Computed values

Task: estimate the DFT-r2SCAN result for H6 Rh1 Y1 [R-3m].
Answer: E_form -0.46 eV atom⁻¹

Task: estimate the DFT-r2SCAN result for Fe2IrGa [P4/mmm].
Answer: E_form -0.24 eV atom⁻¹

Q: What does DFT-r2SCAN give for Ba2 F4 O3 W1 [Cc]?
A: The E_form is -3.46 eV atom⁻¹.

Q: What does DFT (LDA) give for LaOs2 [P63/mmc]?
A: The E_form is -0.02 eV atom⁻¹.